Co₄Au₅In in P4/mmm; r2SCAN (remark: doubtful: it relaxed to a cell whose proportions differ from the given one's by over 8%); volume of the unit cell 157.6 Å³; number of formula units Z 1
Cs₂SrSe₂O₈ in R3̄m; r2SCAN; volume of the unit cell (hexagonal axes) 698.3 Å³; number of formula units Z 3; volume per atom 17.90 Å³
VRu₆Ir₂ in Cmcm; r2SCAN; volume of the unit cell (Z = 4) 489.2 Å³
AgNi8CuSn2 in P3m1; r2SCAN; volume of the unit cell (Z = 1) 150.7 Å³; volume per atom 12.56 Å³
RbZrBr₃ in P6₃/mmc; PBEsol; volume of the unit cell 302.4 Å³; number of atoms in the cell 10; volume per atom 30.24 Å³
AgScTe₂ in P3m1; r²SCAN+rVV10; volume of the unit cell 115.0 Å³; number of formula units Z 1
Lu2C in R-3m; r²SCAN+D4; volume of the unit cell (hexagonal axes, Z = 3) 183.6 Å³; volume per atom 20.40 Å³
In₄NPAs₂ in Pmm2; PBEsol; volume of the unit cell 189.8 Å³; number of atoms in the cell 8
rhombohedral Sb; LDA; volume of the unit cell (hexagonal axes, 6 atoms) 178.7 Å³
MgRuGe in Pnma; r²SCAN+rVV10; volume of the unit cell (12 atoms) 193.7 Å³; volume per atom 16.14 Å³
La₂SbAs in R3̄m; r2SCAN; volume of the unit cell (hexagonal axes) 389.0 Å³; number of formula units Z 3; volume per atom 32.41 Å³
ordered In₂Si₁.₅Ge₀.₅O₇ in R3̄m; PBEsol; volume of the unit cell (hexagonal axes, 66 atoms) 649.3 Å³; volume per atom 9.838 Å³